First-principles data

crystal, space group, case, method, remark, result
Ti8Sn2Bi, C2/m, -, r²SCAN, -, bulk modulus 103 GPa
Sb2SnTe4, R-3m, "substitutional Pb impurity at the Sn site, 1 in every 4 substituted", PET-MAD-S 1.6 (machine-learned potential), doubtful: it includes the strain energy of another functional's geometry, substitution energy -0.4 eV
Mg2Hf3GeO10, Cm, -, PBEsol, -, bulk modulus 155 GPa
Zn2GeO4, R-3, -, harmonic phonons in HSE06 (as a correction to r2SCAN's), -, mean phonon frequency by HSE06 370 cm⁻¹; zero-point energy by HSE06 68.7 meV per atom; lowest phonon among the waves that double the cell (negative if imaginary) by HSE06 38 cm⁻¹; top of the phonon spectrum by HSE06 819 cm⁻¹; root-mean-square displacement of O along one axis at 0 K by HSE06 0.0587 Å; mean force constant of O by HSE06 268 N/m
Ba2C6MgN6O6, R-3, for T = 600 K, r²SCAN, -, frequency below which heat is carried (50%) 66 cm-1; frequency below which heat is carried (90%) 171 cm-1
Br5CsPbTl2, Immm, -, r2SCAN + SOC, -, valence spin splitting 0.00 meV; valence spin splitting coefficient α 0.00 eV Å; conduction spin splitting 0.00 meV; conduction spin splitting coefficient α 0.00 eV Å
CeCl2H, P63/mmc, -, r2SCAN+rVV10, -, quadrupole coupling size (Cl) 0.495 MHz; highest NQR line (Cl) 0.248 MHz
NaNpO3, Cc, -, r²SCAN, -, volume 14 Å³/atom
ScCu2Ga/Si (001) interface, -, -, r2SCAN with HSE06 band edges, this method failed its lab check, electron barrier 0.10 eV; hole barrier 1.01 eV
Ge3Si2Sn3, Pm, -, LDA, -, computed gap between filled and empty levels 0.000 eV
Bi8Se9, R-3m, -, r2SCAN+rVV10, -, states at Fermi level with spin-orbit coupling 0.09 per eV per atom
InPRh2, Pmmn, -, r²SCAN, -, nearest neighbours (Rh–P) 2.31 Å; nearest neighbours (Rh–In) 2.84 Å